Computed values

r2SCAN+U+rVV10 predicts that triclinic VO(SeO3)·H2O [P-1, no. 2] has a r.m.s. amplitude of vibration of vanadium parallel to the a axis at 298 K of 0.095 angstrom, an RMS atomic displacement (V, b axis, 298 K) of 0.092 angstrom, a r.m.s. amplitude of thermal vibration of V along the c-axis at T = 298 K of 0.074 angstrom, a r.m.s. amplitude of vibration of hydrogen parallel to the a axis at 298 K of 0.221 angstrom, an RMS atomic displacement (H, b axis, 298 K) of 0.180 angstrom and a r.m.s. amplitude of thermal vibration of H along the c-axis at T = 298 K of 0.203 angstrom.